Computed values

[r²SCANh] Cs2W3O9(TeO3) (P63, hexagonal): elastic constant C33 = 50.1 GPa, elastic constant C44 = 19.4 GPa, elastic constant C66 = 45.2 GPa